Simulation summary

r2SCAN+rVV10 predicts that trigonal CsHgPaBr₆ [P3̄1c] has an energy above the hull (EAH) of 102 meV per atom, a cohesive energy E_c of 3.41 eV per atom, a ρ of 4.75 g cm⁻³ and a SOC-corrected formation energy of -1.488 eV per atom.
r2SCAN predicts that AlB2-type scandium diboride has an interband part of Im ε(ω) at a photon energy of 3 eV of 10 and an interband part of Im ε(ω) at a photon energy of 5 eV of 6.9.
PBEsol gives orthorhombic Cr₄N [Fdd2] a wavenumber of the lowest-lying optical phonon at the Brillouin zone centre (negative if imaginary) of 102.0 1/cm.
HSE06+SOC gives Y2CuInS4 [Cmcm] an undoped Seebeck coefficient at 900 K of -114 μV/K.
r2SCAN gives orthorhombic W₇Ni₈Pd₉ [Pmmm] a magnetic moment per atom of 0.0 Bohr magnetons per atom.
r2SCAN gives orthorhombic Mg₂Sn₂SSe₃ [Pmm2] (remark: without LO-TO splitting) an ω_max(Γ) of 243 1/cm.
LDA predicts that monoclinic GaCl₂I [C2/m] (at 6 gigapascals) has a cell volume per atom of 24 A^3/atom.
PBEsol predicts that tetragonal Fe₄CoPt₃ [P4/mmm] has a ρ of 14.04 g cm⁻³, a mean nearest-neighbour distance of 2.568 Å, a lattice parameter a of 2.697 Å, a cell parameter along the c axis of 14.10 Å and a mean distance d_avg of the 12 nearest atoms from the Pt site of 2.670 Å.
HSE06 gives the (001) surface of TlBF4 [Pnma] (ending in F over F and Tl, from the bulk band edges) a surface electron affinity χ of 1.8 eV.
r2SCAN predicts that trigonal Ca₃Ga₃Ge₃O₁₄ [P321] has a cell volume per atom of 12 A^3/atom.
r2SCAN+U and HSE06 predicts that orthorhombic CaVSi₄O₁₁ [Pna2₁] has a wavenumber of the most intense infrared band of 1025 1/cm, an absolute infrared intensity of the most intense band of 1484 km/mol, a total intensity of the IR-active modes of 11784 km/mol and a wavenumber of the highest-lying longitudinal polar phonon of 1163 1/cm.
r2SCAN predicts that monoclinic InGaSbAs [Cm] has a formation energy of -0.3 eV per atom.
r2SCAN gives hexagonal LaMn₆Sn₄Ge₂ [P6/mmm] an average QTAIM atomic volume of La of 21.4 Å3, an average QTAIM atomic volume of Mn of 14.3 Å3, an average QTAIM atomic volume of Sn of 25.3 Å3 and an average QTAIM atomic volume of Ge of 21.8 Å3.
LDA predicts that LaPtIn3 [I4mm] (+2% biaxial strain in the (001) plane, other dimensions held) has a theoretical electronic band gap of 0.0 eV.
PET-OMAD-S+D3(BJ) (machine-learned potential) predicts that Na3YCl6 [R-3] has a B_0 of 24 GPa.
r2SCAN predicts that monoclinic Tl₂CeCu₂S₄ [C2/m] has a per-atom electron population of the occupied Cu(3d) states of 9.7, an occupied Cu 3d band center relative to the valence band maximum of -2.13 eV, a per-atom electron population of the occupied S(3p) states of 4.7 and an occupied S 3p band center relative to the valence band maximum of -3.04 eV.
r2SCAN gives monoclinic Au₅In₂Al [Cm] a 400–700 nm absorption cross section per volume of a sphere in water in the small-particle limit of 15 μm²/μm³ and a 700–1350 nm absorption cross section per volume of a sphere in water in the small-particle limit of 2.7 μm²/μm³.
r2SCAN predicts that orthorhombic Sr₂CuSbS₅ [Cmc2₁] has an occupied S 3p band center relative to the valence band maximum of -2.72 eV.
r2SCAN+rVV10 gives Cu(HSeO3)2 [P21/c] an average on-site harmonic force constant for copper of 220 N/m, an average on-site harmonic force constant for hydrogen of 208 N/m, an average on-site harmonic force constant for selenium of 531 N/m and an average on-site harmonic force constant for oxygen of 284 N/m.
HSE06 predicts that rhombohedral PbCo₃(CO₃)₄ [R32] has a theoretical electronic band gap of 4.4 eV.
r2SCAN predicts that monoclinic Y₂Pd₂Cu₃ [C2/m] has a cell volume per atom of 18 A^3/atom.
GFN1-xTB (tight binding) predicts that trigonal In₆As₅N [P31m] (biaxial ε_∥ = +0.5%, (101̄0) plane) has a strain energy E_s of 0.314 meV per atom and an average of the two in-plane principal stresses (tension taken as positive) of 0.398 GPa.
r2SCAN with HSE06 band edges predicts that a calcium-site vacancy (V_Ca) in orthorhombic Li₄Ca(BO₃)₂ [Pnnm] (remark: further charges may be stable) has a spectral width of the emission at T = 300 K (e⁻ capture, initial q = -1) of 0.91 eV.
GW (G₀W₀@r2SCAN) gives brannerite-type magnesium metavanadate [C2/m] a theoretical smallest valence-to-conduction band separation at the same k-point of 5.14 eV, a renormalisation factor Z at the valence-band maximum of 0.73 and a QP weight at the CBM of 0.74.
r2SCAN+D3(BJ) gives trigonal WSnS₄ [P3̄m1] a lattice parameter a of 3.366 Å and a cell parameter along the c axis of 24.63 Å.
r2SCAN+rVV10 with HSE06 band edges gives the P4₁2₁2 SiO₂(101)/P6₃/mmc WSe₂(0001) interface a VBM of SiO₂ relative to WSe₂ of -4.41 eV and a CBM of SiO₂ relative to WSe₂ of 1.73 eV.
r2SCAN gives 4H-zinc sulphide [P6₃mc] a B_0 of 78 GPa. Experiment gives ZnS (phase not stated) a bulk modulus of 77.6 GPa.
r2SCAN predicts that monoclinic praseodymium trihydride [C2/m] has a ρ of 5.70 g cm⁻³ and an energy relative to the most stable decomposition products of 33 meV per atom. Measurements on PrH3 (fcc, Fm-3m) find a density of 5.81 g/cm³.
r2SCAN+rVV10 gives P63/mmc Hf2S(0001) on P4/nmm CaHI(001) (remark: this method failed a lab check: work of separation) an ideal work of separation (W_sep) of 0.559 J m⁻².
HISS predicts that a (100) film of CaPd₂Sn (thickness ≈ 8 Å, indices referred to the ordered cell, Al substituted for the outermost Sn) has a theoretical electronic band gap of 0.0 eV.
HSE06+SOC predicts that holes in tetragonal ScNbSi₂O₈ [I4̄m2] has a Seebeck coefficient S at T = 300 K and doping concentration 1e+18 cm⁻³ of 634 μV/K, a Seebeck coefficient S at T = 300 K and doping concentration 1e+19 cm⁻³ of 436 μV/K, a Seebeck coefficient S at T = 300 K and doping concentration 1e+20 cm⁻³ of 242 μV/K and a Seebeck coefficient S at T = 300 K and doping concentration 1e+21 cm⁻³ of 91 μV/K.
HSE06+SOC predicts that holes in tetragonal MgAs₂ [I4₁22] has a Seebeck coefficient S at T = 900 K and doping concentration 1e+18 cm⁻³ of 584 μV/K, a Seebeck coefficient S at T = 900 K and doping concentration 1e+19 cm⁻³ of 389 μV/K, a Seebeck coefficient S at T = 900 K and doping concentration 1e+20 cm⁻³ of 220 μV/K and a Seebeck coefficient S at T = 900 K and doping concentration 1e+21 cm⁻³ of 141 μV/K.